{"formula": "Mn3Ga2Al", "sg": "Cmmm, orthorhombic", "case": "+4.5% shear strain between [010] and [001]", "xc": "r2SCAN+rVV10", "magnetic moment [μ_B/atom]": 1.4}
{"formula": "WRh2Pt4", "sg": "C2/m", "xc": "r2SCAN meta-GGA", "remark": "metallic, and in good metals electrons carry most of the heat", "B/G": 2.37, "longitudinal speed of sound [km/s]": 4.89, "transverse acoustic velocity [km/s]": 2.54, "mean sound velocity v_m [km/s]": 2.84, "θ_D [K]": 344, "minimum lattice thermal conductivity κ_min [W/m·K]": 0.92}